Calculated properties

- Ti(SCN)2Cl2 (P2/c): r2SCAN+D4 cell volume V 412.0 Å³, number of formula units Z 2